According to DFT-r2SCAN, B<sub>9</sub>C<sub>2</sub>N<sub>9</sub> (#160) has a magnetic moment of 0.00 μB per formula unit.